DFT results

Task: estimate the SevenNet-l3i5 (machine-learned potential) result for PbTi2SnO6 (space group R32).
Answer: unit cell volume (hexagonal axes) 371.8 Å³ and number of formula units Z 3

Task: estimate the DFT (PBEsol) result for KMgYH6 (space group P3m1).
Answer: unit cell volume 93.31 Å³ and number of formula units Z 1

Q: What does DFT (r2SCAN) give for orthorhombic Cd2NbSbO7 (space group #74)?
A: The unit cell volume (44 atoms) is 555.7 Å³.

Task: estimate the r2SCAN+rVV10 result for cubic Na8SnSb4 (space group #227).
Answer: unit cell volume 3188 Å³ and number of atoms in the cell 104

Task: estimate the PET-OMat-S (machine-learned potential) result for Ru2CoNiGe4 (space group Cm).
Answer: unit cell volume (Z = 2) 231.7 Å³ and volume per atom 14.48 Å³

Task: estimate the DFT (PBEsol) result for h-scandium(III) nitride.
Answer: unit cell volume (Z = 2) 52.56 Å³

Task: estimate the DFT (PBEsol) result for PtCo3GeS2 (space group R-3m).
Answer: unit cell volume (hexagonal axes, 21 atoms) 282.4 Å³ and volume per atom 13.45 Å³

Q: What does DFT (r2SCAN) give for orthorhombic LuPtAl (space group #62)?
A: The unit cell volume (12 atoms) is 224.4 Å³ and the volume per atom is 18.70 Å³.

Q: What does DFT (r2SCAN) give for orthorhombic sodium metatantalate (space group #65)?
A: The unit cell volume is 256.3 Å³, the number of atoms in the cell is 20 and the volume per atom is 12.81 Å³.

Q: What does HISS give for trigonal CGe12Si3 (space group #156)?
A: The unit cell volume (16 atoms) is 328.9 Å³ and the volume per atom is 20.55 Å³.

Q: What does DFT-LDA give for orthorhombic AlB2P3 (space group #42)?
A: The unit cell volume (24 atoms) is 436.0 Å³.

Q: What does DFT (r2SCAN) give for rhombohedral Pd3InPbSe2 (space group #166)?
A: The unit cell volume (hexagonal axes) is 438.1 Å³, the number of formula units Z is 3 and the volume per atom is 20.86 Å³.

Q: What does r2SCAN+rVV10 give for tetragonal YZrGe (space group #129)?
A: The unit cell volume is 137.9 Å³ and the number of atoms in the cell is 6.

Q: What does CAM-B3LYP+SOC give for tetragonal Pb5SSe2Te2 (space group #107)?
A: The unit cell volume is 663.3 Å³, the number of formula units Z is 2 and the volume per atom is 33.17 Å³.

Q: What does DFT (PBEsol) give for trigonal GaAlAsN (space group #156)?
A: The unit cell volume is 65.96 Å³, the number of atoms in the cell is 4 and the volume per atom is 16.49 Å³.

Task: estimate the DFT (r2SCAN) result for tetragonal Nb2Au3 (space group #139).
Answer: unit cell volume 174.5 Å³ and number of atoms in the cell 10